DFT (r2SCAN) predicts that Nb3W3Mo2 [Immm, No. 71] has an ε1 at 633 nm of -3.8 and an imaginary permittivity ε″ at 633 nm of 23.
r²SCAN with HSE06 band edges predicts that Mg vacancy in Mg6SnO8 [Fm-3m] (remark: The perfect crystal gains by a distortion that a defect or a carrier set off in another calculation, so it is probably unstable at 0 K, and these numbers are for the undistorted form) has a zero-phonon transition energy for electron capture by the q = -1 defect of 3.56 eV, a relaxation energy for electron capture in charge state -1 of 1.27 eV, an average phonon energy for electron capture in charge state -1 of 61 meV, a S (Huang–Rhys, lower bound) for e⁻ capture at q = -1 of 20.9, a classical barrier for electron capture by multiphonon emission at a center of charge -1 of 1.04 eV and an emission maximum assuming radiative electron capture by a center of charge -1 of 2.29 eV.